DFT results

Crystal; Symmetry; Case; Theory; Standard deviation of the carbon adsorption energy over the BEEF-vdW ensemble [eV]; Standard deviation of the oxygen adsorption energy over the BEEF-vdW ensemble [eV]; BEEF-vdW ensemble uncertainty in the adsorption energy difference between C and O [eV]
Mo2FeB2; P4/mbm, no. 127; (201) surface plane, slab: large; the study of adsorption in BEEF-vdW (on RPBE's structures); 0.21; 0.18; 0.29